{"formula": "La2Br4ICl", "sg": "Amm2", "xc": "r²SCAN", "unit cell volume [Å³]": 540.9, "number of formula units Z": 2}